Computed values

Calculations on Al₃BC₃ [P6₃/mmc, no. 194] with derived from diffusion Monte Carlo on cohesion (with LDA's fixed nodes) and from the RPA on formation and cohesion (on r2SCAN's orbitals) yield an amount by which the random phase approximation underestimates the cohesive energy of 0.35 eV atom⁻¹. With derived from diffusion Monte Carlo on cohesion (with LDA's fixed nodes) and from the RPA on formation and cohesion (on r2SCAN's orbitals), we obtain for MgAl₁₀O₁₆ [R3m, no. 160] an amount by which the random phase approximation underestimates the cohesive energy of 0.28 eV atom⁻¹. Calculations on cubic SrF₂ with derived from diffusion Monte Carlo on cohesion (with LDA's fixed nodes) and from the RPA on formation and cohesion (on r2SCAN's orbitals) yield an amount by which the random phase approximation underestimates the cohesive energy of 0.25 eV atom⁻¹.